Computed values

Formula  Space group  System  Method  Result
Si1 Ta2  I4/mcm  +1.5% biaxial strain parallel to (001)  PET-OMAD-S (machine-learned potential)  lowest zone-center optical phonon frequency (negative if imaginary) 95.92 cm^-1
BaTmPuO6  P-31c  -  r2SCAN shifted to the HSE06 gap  RI (long-wavelength limit) 2.03; ion-clamped dielectric constant 4.13; refractive index at 589 nm 2.12; double refraction at long wavelengths 0.133; Δn at 589 nm 0.155; Abbe coefficient 14
Rh2Al5  P63/mmc  at 300 K  DFT (r2SCAN)  wavenumber below which vibrational modes carry 50% of the heat current 67 cm^-1; wavenumber below which vibrational modes carry 90% of the heat current 149 cm^-1
C10H14O2  P21  -  r2SCAN+rVV10 shifted to the HSE06 gap  refractive index at 589 nm nearly parallel to a* 1.55; index of refraction along b at a wavelength of 589 nm 1.75; n at 589 nm along the indicatrix axis 9° from the crystallographic c axis 1.82